Simulation summary

## Co4Sc5Si (P4/mmm)
PBEsol+DMFT results
electronic heat capacity coefficient γ: 25.37 mJ/(mol K²)